DFT results

Compound & Space group & Functional & Result \\
\hline
CsK$_2$AsO$_4$ & I$\bar{4}$2m, tetragonal & hybrid DFT (HSE06) & unit-cell volume (16 atoms) 328.0 Å³ \\
HfZrCoSi$_2$ & C2/m, monoclinic & DFT (PBEsol) & unit-cell volume (20 atoms) 307.8 Å³ \\
Cr$_5$Ir & P4/mmm, tetragonal & DFT (PBEsol) & unit-cell volume (Z = 1) 70.05 Å³; volume per atom 11.68 Å³ \\
SnPtSe$_4$ & P2/m, monoclinic & PBE+D3(BJ) & unit-cell volume 134.9 Å³; number of formula units Z 1; volume per atom 22.48 Å³ \\
Ca$_3$GaAs$_3$ & Pnma, orthorhombic & r2SCAN+rVV10 & unit-cell volume (Z = 4) 676.8 Å³ \\
erbium dialuminide (ErAl$_2$) & P6/mmm, hexagonal & DFT (r2SCAN) & unit-cell volume (3 atoms) 60.66 Å³ \\
SnSi2C & R3m & DFT (PBEsol) & unit-cell volume (hexagonal axes) 214.6 Å³; number of atoms in the cell 12 \\
Ti$_3$B$_2$ & P4/mbm, tetragonal & hybrid DFT (HSE06) & unit-cell volume 116.3 Å³; number of atoms in the cell 10 \\
AgCuHgGeTe$_4$ & I$\bar{4}$, tetragonal & r2SCAN+rVV10 & unit-cell volume (Z = 2) 477.3 Å³ \\
CoAl$_2$ & I4/mmm, tetragonal & DFT (r2SCAN) & unit-cell volume (6 atoms) 76.80 Å³; volume per atom 12.80 Å³ \\
TaB & Cmcm & DFT (PBEsol) & unit-cell volume 88.96 Å³; number of formula units Z 4 \\
InAl$_3$As$_2$Sb$_2$ & Pm, monoclinic & PET-OMAD-S (machine-learned potential) & unit-cell volume 216.8 Å³; number of formula units Z 1; volume per atom 27.11 Å³ \\
Mn$_2$TlAsTe & P4mm, tetragonal & DFT (r2SCAN) & unit-cell volume 150.0 Å³; number of formula units Z 1 \\
HfTa2NbSi4 & Pmm2 & DFT-LDA & unit-cell volume (Z = 1) 126.1 Å³ \\
Ta$_3$Mo$_4$ & I4/mmm, tetragonal & PET-MAD-S 1.6 (machine-learned potential) & unit-cell volume 233.0 Å³; number of atoms in the cell 14; volume per atom 16.64 Å³ \\
Mn$_{12}$Ge$_5$ & R32, rhombohedral & PET-OMat-S (machine-learned potential) & unit-cell volume (hexagonal axes) 641.5 Å³; number of atoms in the cell 51; volume per atom 12.58 Å³ \\